According to optB88-vdW, Cd1 S2 Sn1 in P4mm, #99 has a unit cell volume (Z = 1) of 99.95 Å³.
According to r²SCAN+U, Cu2 Ni1 O3 in P-1, #2 has a unit cell volume (Z = 8) of 489.1 Å³ and a volume per atom of 10.19 Å³.
According to MACE-MPA-0 (machine-learned potential), AlSb3Nb4O16 in P1 has a unit cell volume (24 atoms) of 370.7 Å³.
According to DFT-PBEsol, Ba1 Pt3 Si2 in P6/mmm, #191 has a cell volume V of 109.2 Å³, a number of formula units Z of 1 and a volume per atom of 18.20 Å³.
According to DFT-r2SCAN, Al2 Cu3 Zn1 in P-3m1, #164 has a volume of the unit cell of 76.14 Å³, a number of atoms in the cell of 6 and a volume per atom of 12.69 Å³.
According to DFT-r2SCAN, Cd2 Hg1 O3 in Imm2, #44 has a unit cell volume (12 atoms) of 203.9 Å³.
According to SevenNet-l3i5 (machine-learned potential), Al2 Ga3 P4 Sb1 in R3m, #160 has a cell volume (hexagonal axes) of 670.7 Å³ and a number of formula units Z of 3.
According to r²SCAN+rVV10, Cu1 Hf1 O5 Sn1 in P212121, #19 has a unit cell volume (Z = 4) of 370.9 Å³.
At the DFT-r2SCAN level, Ag1 P2 Pd5 in Immm, #71 shows a cell volume V (Z = 2) of 250.9 Å³.
According to PBE+D3, δ-erbium sesquisulfide in P21/m, #11 has a volume of the unit cell of 676.5 Å³, a number of atoms in the cell of 30 and a volume per atom of 22.55 Å³.
At the r²SCAN+rVV10 level, Sn2SeS3 in Cm shows a unit cell volume (12 atoms) of 287.3 Å³ and a volume per atom of 23.94 Å³.
According to DFT-r2SCAN, YSc2Cu in Immm has a volume of the unit cell (Z = 2) of 183.6 Å³.
At the HSEsol level, Cu2 In1 Mn1 in Fm-3m, #225 shows a unit cell volume (16 atoms) of 237.1 Å³.
At the PET-MAD-S 1.6 (machine-learned potential) level, Al1 Ga3 P4 in P-43m, #215 shows a unit cell volume of 162.5 Å³ and a number of formula units Z of 1.
According to DFT-r2SCAN, Li1 Mn1 Os3 in P-3m1, #164 has a unit cell volume (20 atoms) of 291.0 Å³.
At the DFT-r2SCAN level, B1 C1 Ti2 in C2/m, #12 shows a cell volume V of 687.4 Å³ and a number of formula units Z of 16.